{"formula": "CsCeBeSe4", "sg": "P2_1/m", "xc": "r²SCAN+rVV10", "quadrupole coupling size (Be) [MHz]": 0.477, "highest NQR line (Be) [MHz]": 0.254}
{"formula": "Au2Ag2Ga", "sg": "P4/mbm", "xc": "PBEsol", "density of states within about 0.2 eV of the Fermi level [states/eV per atom]": 0.319}
{"formula": "SbAs5", "sg": "Cm", "xc": "r2SCAN", "density of states within about 0.4 eV of the Fermi level [states/eV per atom]": 0.137}
{"formula": "CoRhSb2", "sg": "Pmma", "xc": "r2SCAN", "plasma frequency [eV]": 3.39, "rms Fermi velocity [×10⁵ m/s]": 4.01, "resistivity times mean free path [×10⁻¹⁶ Ω m²]": 18.7, "lowest plasma frequency [eV]": 3.25, "highest plasma frequency [eV]": 3.57, "resistivity times mean free path along best axis [×10⁻¹⁶ Ω m²]": 18.1}
{"formula": "β-BaZrF6(110)", "case": "6.3 Å thick layer", "xc": "r²SCAN+D3(BJ)-ATM", "surface energy [J/m²]": 0.45}
{"formula": "Sc2Ag2Cu2InGa", "sg": "P-4m2", "case": "superlattice with a 2 + 2 repeat", "xc": "v2-sregTM", "density of states within about 0.4 eV of the Fermi level [states/eV per atom]": 0.367}
{"formula": "Ba4CoTi2O10", "sg": "Cmce", "xc": "r²SCAN+U", "field gradient Vzz (Co) [×10²¹ V/m²]": -14.0, "field gradient's asymmetry (Co)": 0.09, "quadrupole coupling size (Co) [MHz]": 142, "highest NQR line (Co) [MHz]": 30.4, "field gradient Vzz (Ti) [×10²¹ V/m²]": -0.48, "field gradient's asymmetry (Ti)": 0.80}
{"formula": "MoO2", "sg": "P6_3/mmc", "case": "temperature: 300", "xc": "Boltzmann equation in r²SCAN+rVV10", "mean lattice thermal conductivity in r2SCAN with dispersion forces at 300 K [W/(m K)]": 137.7, "lattice thermal conductivity in its worst direction at 300 K by the Boltzmann equation in r2SCAN [W/(m K)]": 3.05, "ratio of the best direction's lattice thermal conductivity to the worst's at 300 K by the Boltzmann equation in r2SCAN": 67.30, "mean width of the phonons, as a share of their frequency, at 300 K by the Boltzmann equation in r2SCAN [%]": 0.40, "share of the lattice thermal conductivity that is tunnelling between modes at 300 K by the Boltzmann equation in r2SCAN [%]": 0.00}
{"formula": "Ba2Sr2Se3Te", "sg": "I4/mmm", "case": "at 4 GPa", "xc": "HSE06", "calculated smallest direct gap [eV]": 2.417, "hole mass (harmonic mean over directions) [m_e]": 0.393}
{"formula": "Li6Cd2O2(O2)3(01-15)", "sg": "R3m", "xc": "r²SCAN+rVV10", "surface energy [J/m²]": 0.77}
{"formula": "rutile ZnF2", "sg": "P4_2/mnm", "xc": "r²SCAN+D3", "highest phonon at Γ with LO-TO splitting [cm⁻¹]": 528}
{"formula": "KScTe2", "sg": "R-3m", "xc": "HSE06", "calculated smallest direct gap [eV]": 2.245}
{"formula": "VAu2", "sg": "Immm", "xc": "r2SCAN", "reflectance (450 nm) [%]": 48, "reflectance (550 nm) [%]": 47, "reflectance (633 nm) [%]": 50, "reflectance (650 nm) [%]": 51}
{"formula": "Ag3In2GaSe6", "sg": "C2", "xc": "r²SCAN+rVV10 and r²SCAN", "remark": "signs depend on the cell's orientation", "piezoelectric stress coefficient (e34) [C/m²]": 0.33, "piezoelectric stress coefficient (e36) [C/m²]": 0.00}
{"formula": "LaAgZnIn", "sg": "F-43m", "xc": "r2SCAN", "density of states within about 0.2 eV of the Fermi level [states/eV per atom]": 0.385, "mean Fermi velocity [10⁵ m/s]": 7.987}
{"formula": "Ca2Pt3Ga4Sn", "sg": "P-4m2", "xc": "r2SCAN", "plasma frequency [eV]": 5.20, "rms Fermi velocity [×10⁵ m/s]": 7.04, "resistivity times mean free path [×10⁻¹⁶ Ω m²]": 13.0, "lowest plasma frequency [eV]": 3.21, "highest plasma frequency [eV]": 5.95, "resistivity times mean free path along best axis [×10⁻¹⁶ Ω m²]": 9.81}
{"formula": "YLuAl2O6", "sg": "P-3m1", "case": "+1% [1-100] uniaxial strain", "xc": "revTPSS", "electron effective mass [electron masses]": 0.37}
{"formula": "CrCo2GaC", "sg": "P4/mmm", "xc": "r2SCAN", "states at the Fermi level per eV per atom of its element (Cr 3d)": 0.84, "states at the Fermi level per eV per atom of its element (Co 3d)": 0.86, "states at the Fermi level per eV per atom of its element (Ga 4s)": 0.029, "states at the Fermi level per eV per atom of its element (Ga 4p)": 0.16, "states at the Fermi level per eV per atom of its element (C 2p)": 0.11}
{"formula": "amorphous SiO2/predominantly crystalline HfO2 with an oxide layer of 75% gallium and 25% tellurium", "xc": "r2SCAN", "remark": "a learned potential made the glass", "threshold shift [V]": -0.071, "added thickness [Å]": 2.450, "energy per cation from its crystalline oxide [eV]": 0.113}
{"formula": "full-Heusler Co2ZrSn(100)", "case": "outermost layer half a plane of Co, subsurface ZrSn", "xc": "r2SCAN", "work function [eV]": 3.89}
{"formula": "Cd5OTe4", "sg": "I-4m2", "xc": "PBEsol", "elastic Debye temperature [K]": 149.8}
{"formula": "Pt3Cd2In2", "sg": "R-3m", "xc": "r2SCAN", "volume [Å³ per atom]": 19.0}
{"formula": "MoRh4Pt4", "sg": "I4/mmm", "xc": "r2SCAN", "mean Bader basin volume (Mo) [Å³]": 11.8, "mean Bader basin volume (Rh) [Å³]": 14.0, "mean Bader basin volume (Pt) [Å³]": 15.7}
{"formula": "layered LiCrO2", "sg": "R-3m", "xc": "r²SCAN+U", "quadrupole coupling size (Cr) [MHz]": 1.13, "highest NQR line (Cr) [MHz]": 0.601, "field gradient Vzz (O) [×10²¹ V/m²]": -1.31, "field gradient's asymmetry (O)": 0.14, "quadrupole coupling size (O) [MHz]": 0.810, "highest NQR line (O) [MHz]": 0.242}